First-principles data

* CTe2 (P42/mnm): HSE06+D3 cell volume (6 atoms) 242.1 Å³, volume per atom 40.35 Å³
* barium bismuth oxyborate (C2/m): DFT-PBEsol cell volume 423.2 Å³, number of atoms in the cell 28, volume per atom 15.11 Å³
* Mg4Pd2Sn3 (C2/m): DFT (r2SCAN) cell volume (Z = 2) 369.5 Å³, volume per atom 20.53 Å³
* Tb2GdNi9In6 intermetallic (P-62m): PBE+U cell volume 316.4 Å³, number of atoms in the cell 18, volume per atom 17.58 Å³
* strontium magnesium hydride Sr6Mg7H26 (C2/m): DFT (r2SCAN) cell volume (78 atoms) 922.0 Å³, volume per atom 11.82 Å³
* lithium strontium telluride Li2SrTe2 (P-3m1): hybrid DFT (HSE06) cell volume (Z = 1) 143.6 Å³
* Zr2Ir intermetallic (Fd-3m): DFT (r2SCAN) cell volume 1953 Å³, number of atoms in the cell 96
* delafossite copper tantalum nitride (R-3m): DFT (r2SCAN) cell volume (hexagonal axes, 12 atoms) 148.4 Å³
* MnGe2Se4 (Pnma): r2SCANh cell volume 722.7 Å³, number of atoms in the cell 28
* PrTe2Se (Cmcm): r2SCAN+rVV10 cell volume 470.9 Å³, number of atoms in the cell 16
* BaSrSnGe (Amm2): MS-B86bl cell volume 279.8 Å³, number of formula units Z 2
* MoWV4 (F-43m): HISS cell volume 329.8 Å³, number of atoms in the cell 24
* zinc-blende BP (F-43m): DFT (r2SCAN) cell volume (8 atoms) 93.08 Å³, volume per atom 11.64 Å³
* Bi3SbSe2Te4 (R3m): r2SCAN+D3(BJ) cell volume (hexagonal axes) 967.0 Å³, number of atoms in the cell 30
* ordered Cd0.125Zn0.875O (P3m1): r2SCAN+D3(BJ) cell volume 194.8 Å³, number of atoms in the cell 16
* tetragonal pentamolybdenum trisilicide: vdW-DF3-opt2 cell volume (Z = 4) 456.3 Å³